First-principles data

At the r²SCAN+rVV10 level, single-layer WS2 in contact with Zn (0001) shows an unrelaxed W_sep of 0.405 J/m2, a vertical distance between the monolayer and the surface of 3.24 Å, a contact work function of 4.36 eV and a vacuum level with the sheet relative to that without it of 0.107 eV.
At the r²SCAN+rVV10 level, single-layer GaS in contact with Zr (0001) (remark: the sheet didn't stay whole) shows an unrelaxed W_sep of 5.836 J/m2, a vertical distance between the monolayer and the surface of 1.832 Å, a contact work function of 4.348 eV and a vacuum level with the sheet relative to that without it of 0.702 eV.